Calculated properties

formula  symmetry  case  functional  result
Zn3Sc2La  P4/mmm, No. 123  -  r2SCAN meta-GGA  absorption cross section per unit volume of a small sphere in water from 400 to 700 nm 17 μm²/μm³; absorption cross section per unit volume of a small sphere in water from 700 to 1350 nm 6.5 μm²/μm³
wurtzite AlN  P63mc  Ca on Al's site  r2SCAN meta-GGA  (+/0) defect level above the top of the valence band 0.04 eV; (0/-) defect level above the top of the valence band 0.59 eV